compound  space group  theory  E above hull [meV atom⁻¹]  cohesive energy E_c [eV per atom]  DOS at the Fermi level [per eV per atom]  γ_bare [mJ/(mol K²)]  theoretical density [g/cm^3]
SrAg2MnS4  I-42m, #121  r2SCAN  80  3.70  0.36  6.88  4.65